First-principles data

At the r²SCAN level, Ca2O8Pd3 [C2/m, no. 12] shows an α_e of 1.62, an e⁻ polaron binding energy of 99 meV, a conduction-band polaron mass of 2.8 m₀ and an effective longitudinal optical phonon frequency of 60 meV. According to r²SCAN, BrF3RbSb [P-1, no. 2] has a constant-volume specific heat (Cv, 298 K) of 0.394 J g⁻¹ K⁻¹.